Calculations on monoclinic NaMgHf3N5 (Cm, #8) with DFT (r2SCAN) yield a net moment per formula unit of 0.00 μB.
With DFT (r2SCAN), we obtain for tetragonal RuPdAl2 (P4/mmm, #123) a magnetic moment of 0.00 μB/formula unit.
With DFT (r2SCAN), we obtain for tetragonal Ir2TiGa (I4/mmm, #139) a total spin moment of 0.85 μB/formula unit.
With r2SCAN+rVV10, we obtain for orthorhombic NaSc3S4 (Cmmm, #65) a total spin moment per formula unit of 0.00 μB.